{"formula": "vanadium selenide (V2Se9)", "sg": "C2/c", "case": "(010) surface, terminated by 3 Se, with 2 Se beneath", "xc": "r2SCAN+rVV10", "tensile surface stress averaged over directions [N/m]": 0.0}
{"formula": "La4Pt2Bi intermetallic", "sg": "Cmcm", "case": "(100) surface, La4Pt2Bi-terminated, with La4Pt2Bi beneath", "xc": "r²SCAN", "tensile surface stress averaged over directions [N/m]": 0.8}
{"formula": "lanthanum platinum silicide (LaPt2Si2)", "sg": "P4/nmm", "case": "(101) surface, terminated by a half-occupied layer of La, with PtSi beneath", "xc": "r²SCAN", "tensile surface stress averaged over directions [N/m]": 1.5}
{"formula": "calcium antimonide (Ca2Sb)", "sg": "I4/mmm", "case": "(103) surface, terminated by a half-occupied layer of Ca, with Ca and Sb beneath", "xc": "r2SCAN+rVV10", "tensile surface stress averaged over directions [N/m]": 0.2}
{"formula": "PrCo2In intermetallic", "sg": "Pmma", "case": "(100) surface, terminated by a half-occupied layer of Co, with PrCoIn beneath", "xc": "r²SCAN", "tensile surface stress averaged over directions [N/m]": 1.8}
{"formula": "CaGa intermetallic", "sg": "Cmcm", "case": "(110) surface, Ca-terminated, with Ga beneath", "xc": "r²SCAN", "tensile surface stress averaged over directions [N/m]": 1.0}
{"formula": "plattnerite (lead dioxide)", "case": "(100) surface, O-terminated, with Pb beneath", "xc": "r²SCAN", "tensile surface stress averaged over directions [N/m]": 1.7}
{"formula": "silver mercury aluminum selenide (AgHg2AlSe4)", "sg": "I-42m", "case": "(001) surface, terminated by a half-occupied layer of Hg, with 2 Se beneath", "xc": "r2SCAN+rVV10", "tensile surface stress averaged over directions [N/m]": 0.4}
{"formula": "Y2Al3Si2", "sg": "C2/m", "case": "(001) surface, ending in Si over Y", "xc": "r²SCAN", "tensile surface stress averaged over directions [N/m]": 2.3}
{"formula": "Rb3BP2", "sg": "C2/c", "case": "(11-1) surface, Rb-terminated, with P beneath", "xc": "r2SCAN+rVV10", "tensile surface stress averaged over directions [N/m]": 0.2}
{"formula": "manganese nickel germanide (MnNi6Ge)", "sg": "P4/mmm", "case": "(201) surface, MnNi6Ge-terminated, with MnNi6Ge beneath", "xc": "r²SCAN", "tensile surface stress averaged over directions [N/m]": 2.2}
{"formula": "barium lanthanum manganese sulfide (BaLa2MnS5)", "sg": "I4/mcm", "case": "(102) surface, La-terminated, with S beneath", "xc": "r²SCAN", "tensile surface stress averaged over directions [N/m]": 0.3}